Calculated properties

Crystal; Space group; Method; Electronic density of states at the Fermi level N(EF) [per eV per atom]
RhPt3Ge4; Pm; r²SCAN; 0.27
Mn5PdPt4; Pmmm; r²SCAN; 0.090
Ga7Al3; P-1; r²SCAN; 0.31
ScPd4Zn3; R-3m; r²SCAN; 0.47
Ca6PtAu5; Cmmm; r²SCAN; 0.63
NaTa2Te4; C2/m; r²SCAN+rVV10; 0.37
VFe5Pt6; Cmmm; r²SCAN; 0.52
V3Ru2Rh; P4/mmm; r²SCAN; 1.08
MgRhAg2; P4/mmm; r²SCAN; 0.45
Au8Ga3; Cmmm; r²SCAN; 0.31
Hf4Rh12P; Im-3m; r²SCAN; 0.74
Ti3NbGa2; P4/mmm; r²SCAN; 0.74
Dy3SnC; Pm-3m; r²SCAN; 0.40
CaHfSb2; R-3m; r²SCAN+rVV10; 0.18
VW4Mo; C2/m; r²SCAN; 0.40
Zr4PtAl; I422; r²SCAN; 0.91